MgS (magnesium monosulfide) (#194) by r²SCAN+U, scaled to measurement → Mn²⁺ luminescence energy from r2SCAN+U 1.82 eV